formula & space group & theory & highest polar longitudinal optical phonon frequency [cm-1] \\
\hline
LiLa2ReO6 & P21/c & r²SCAN and HSE06 & 691 \\
LaCu2ScO2Se2 & P4mm, No. 99 & r2SCAN & 566 \\
SrGeN2 & I-42d, No. 122 & r2SCAN & 805 \\
YZnSbO & P4/nmm & r2SCAN & 521 \\